With PBE+D3, we obtain for Na3VB6O13 (No. 19) a conventional cell volume of 983.5 Å³ and a number of atoms in the cell of 92. Calculations on rhombohedral CuScO2 with DFT-PBEsol yield a volume of the conventional unit cell (hexagonal axes) of 151.0 Å³ and a number of formula units Z of 3.